compound & symmetry & method & remark & total magnetic moment [μB/formula unit] \\
\hline
La$_3$Y$_3$FeSb$_2$ & P$\bar{6}$2m & r²SCAN & - & 0.00 \\
Co$_6$ZnGaSn$_4$ & P6/mmm & optB86b-vdW & another spin order may be lower & 3.16 \\